Computed values

When CoFe₂Ni [P-6m2] is calculated with PET-OMat-S (machine-learned potential), the volume of the conventional unit cell (Z = 1) is 44.81 Å³ and the volume per atom is 11.20 Å³.
When Br₉Cu₂H₄Li₂Mg₂P [P1] is calculated with r²SCAN, the volume of the unit cell (Z = 1) is 474.6 Å³ and the volume per atom is 23.73 Å³.
When SmLa [R-3m] is calculated with PET-OMat-S (machine-learned potential), the unit cell volume (hexagonal axes, Z = 3) is 212.7 Å³.
When BaMnAl3 [Pm-3m] is calculated with HSE, the unit-cell volume is 104.9 Å³ and the number of atoms in the cell is 5.